First-principles data

At the r2SCAN+U level, MgMn2O9P2 in Pnma shows an E above hull of 47 meV per atom and a theoretical density of 3.53 g/cm3.

According to r2SCAN+rVV10, AgRb2AsCl6 in Fm-3m has an E above hull of 8 meV per atom, a cohesive energy per atom of 3.02 eV/atom and a theoretical density of 3.50 g/cm3.